Computed values

[DFT-r2SCAN] Au5In2Sn2 [C2/m]: volume of the conventional unit cell (Z = 2) = 385.6 Å³
[r2SCAN0] hexagonal Mn5Si3 [P63/mcm]: volume of the conventional unit cell = 240.8 Å³, number of atoms in the cell = 16, volume per atom = 15.05 Å³
[CHGNet 0.3.0+D3(BJ) (machine-learned potential)] zinc-blende GaSb [F-43m]: volume of the conventional unit cell = 226.5 Å³, number of atoms in the cell = 8
[DFT-r2SCAN] Zn4MoN4 [P21/c]: volume of the conventional unit cell = 465.8 Å³, number of formula units Z = 4